Sc2IrGa3 [Fmmm] | DFT-r2SCAN | convex hull distance ΔE_hull: 71 meV/atom | cohesive energy (E_coh): 4.73 eV/atom | Fermi-level density of states: 0.41 per eV per atom | bare electronic specific heat coefficient γ: 5.76 mJ/(mol K²) | crystal density: 7.92 g cm⁻³ | spin-orbit-corrected formation energy per atom: -0.781 eV/atom
tetragonal Zr4TiN5 (zirconium titanium nitride) [I4/m] | r²SCAN, harmonic | high-to-low edge ratio of the lowest-lying vibrational band gap at the r2SCAN level (1 if no gap opens): 1.53 | zero-point energy (r2SCAN): 62.3 meV/atom | vibrational entropy S_vib at 298 K (r2SCAN): 192 J/(mol K)
trigonal AgZnIrF6 (silver zinc iridium fluoride) [P-31c] | DFT-r2SCAN | vib. entropy (50 K): 34.2 J/(mol K) | vib. entropy (100 K): 87.3 J/(mol K) | vib. entropy (200 K): 180.9 J/(mol K) | vib. entropy (298 K): 252.9 J/(mol K) | vib. entropy (600 K): 396.9 J/(mol K) | vib. entropy (1000 K): 508.5 J/(mol K)
rhombohedral Sr-Rh-Cu compound SrRhCu2 [R3m] | DFT-r2SCAN | convex hull distance ΔE_hull: 44 meV/atom | cohesive energy (E_coh): 3.89 eV/atom | Fermi-level density of states: 0.46 per eV per atom | bare electronic specific heat coefficient γ: 4.36 mJ/(mol K²) | crystal density: 6.50 g cm⁻³